First-principles data

| crystal | symmetry | case | method | remark | formation enthalpy [eV per atom] | measured |
|---|---|---|---|---|---|---|
| cubic SrRu4As12 | No. 204 | - | DFT-r2SCAN | - | -0.5 | - |
| tetragonal Hf2Rh4GaSb | No. 123 | - | DFT-r2SCAN | - | -0.9 | - |
| monoclinic Pt4SSe7 | No. 6 | - | DFT (LDA) | doubtful: it includes the strain energy of another functional's geometry | -0.4 | - |
| ZrNi2Si2 | I4/mmm | - | DFT-r2SCAN | doubtful: it includes the strain energy of another functional's geometry | -0.8 | - |
| tetragonal ZnSO4 | No. 121 | - | r2SCAN+rVV10 | - | -1.6 | ZnSO4 (orthorhombic, Pnma): formation enthalpy = -982.8 kJ/mol (298 K) |
| hexagonal TaN | No. 194 | - | DFT-r2SCAN | - | -1.1 | TaN (phase not stated): formation enthalpy = -58.2 kcal/mol (298 K) |
| trigonal LiCu2Zn3 | No. 164 | - | DFT-r2SCAN | - | -0.2 | - |
| cubic Na2LiAlF6 | No. 225 | - | DFT-r2SCAN | - | -3.4 | - |
| rhombohedral Zr2BS | No. 166 | - | DFT-r2SCAN | - | -1.4 | - |
| orthorhombic Pb2WO4F2 | No. 41 | - | DFT-r2SCAN | - | -2.2 | - |
| tetragonal Ga2Te5 | No. 87 | spin-restricted | DFT-r2SCAN | - | -0.3 | - |
| KNa2GaO3 | Pnma | - | DFT-r2SCAN | - | -1.8 | - |
| tetragonal PbF2 | No. 129 | - | vdW-DF-cx | - | -2.4 | PbF2 (phase not stated): formation enthalpy = -664 kJ/mol (298 K) |
| Ga2SiTe | I-42d | - | DFT-PBE | - | -0.1 | - |
| orthorhombic LaLuO3 | No. 62 | - | DFT-HSE06 | - | -3.6 | - |
| monoclinic Zr3C2 | No. 15 | - | DFT-r2SCAN | - | -0.9 | - |
| trigonal NaSrLaBr6 | No. 163 | - | DFT-r2SCAN | - | -2.2 | - |
| Mn2CrCl6 | Pnnm | - | r2SCAN+U | - | -1.5 | - |
| K2CO3 | P63/mmc | - | DFT-PBE | - | -1.8 | K2CO3 (monoclinic, P21/c): formation enthalpy = -1153.1 kJ/mol (298 K) |
| monoclinic Na4BaTe2 | No. 11 | - | r2SCAN+rVV10 | - | -1.0 | - |
| LaMg2NiIn2 | Cmcm | - | DFT-r2SCAN | - | -0.3 | - |
| orthorhombic MoPAs | No. 36 | - | PET-OMat-S (machine-learned potential) | - | -0.4 | - |
| half-Heusler LiMgBi | F-43m | - | DFT-PBE | - | -0.3 | - |
| tetragonal Cr(SO4)Cl | No. 129 | - | DFT-r2SCAN | - | -1.6 | - |
| Hg4O2BrF | P-1 | - | r2SCAN+rVV10 | - | -0.7 | - |
| Mo5Si2P | I4/mcm | - | DFT-PBE | - | -0.4 | - |
| tetragonal LaIr2As2 | No. 129 | - | DFT-r2SCAN | - | -0.9 | - |
| tetragonal Ti6Sb2H | No. 115 | - | DFT-PBEsol | - | -0.5 | - |
| tetragonal Cs3FeBr5 | No. 140 | - | r2SCAN+U | - | -1.7 | - |
| cubic Li2PtPb | No. 216 | - | DFT-r2SCAN | - | -0.5 | - |
| LuRhSn | P-62m | - | DFT-r2SCAN | - | -0.9 | - |
| tetragonal LiFeO2 | No. 115 | - | r2SCAN+U | - | -1.9 | LiFeO2 (cubic, Fm-3m): formation enthalpy = -769 kJ/mol (298 K) |